crystal & space group & functional & optical absorption per unit volume of a small spherical particle in water between 400 and 700 nm [μm²/μm³] & optical absorption per unit volume of a small spherical particle in water between 700 and 1350 nm [μm²/μm³] \\
\hline
LaCuAl & C2/m & r²SCAN & 18 & 5.6 \\
CaLaGa & Cmcm & r²SCAN & 27 & 6.9 \\
Ga6Al7 & C2/m, No. 12 & r²SCAN & 2.7 & 0.78 \\
Ru2Rh3 & C2/m, No. 12 & r²SCAN & 5.6 & 1.5 \\
La2Mg3Zn & R-3m, No. 166 & r²SCAN & 22 & 4.0 \\
Nb3VMn2 & P4/mmm, No. 123 & r²SCAN & 9.0 & 3.7 \\
LaCuSi & Immm, No. 71 & r²SCAN & 16 & 6.9 \\
Ca2RhPdP2 & Pmc21, No. 26 & r²SCAN & 15 & 2.8 \\
Sr3Cu4 & Cmcm, No. 63 & r²SCAN & 34 & 5.0 \\
Sr3Zn8Al3 & Immm & r²SCAN & 14 & 3.7 \\
VRuAu & P4/nmm, No. 129 & r²SCAN & 8.5 & 3.4 \\
ScAgGaSn & Pmmm & r²SCAN & 14 & 4.8 \\